## rock-salt NaBr (Fm-3m)
PET-MAD-S 1.6 (machine-learned potential) results
unit cell volume (8 atoms): 210.6 Å³

## Ti4SnO10 (Cmmm, no. 65)
DFT (r2SCAN) results
volume of the unit cell: 644.4 Å³
number of atoms in the cell: 60

## BiSbSeTe2 (R-3m, no. 166)
rVV10 results
unit cell volume (hexagonal axes): 992.6 Å³
number of formula units Z: 6

## AcW4Mo2N9 (Amm2, no. 38)
DFT (r2SCAN) results
cell volume: 396.8 Å³
number of formula units Z: 2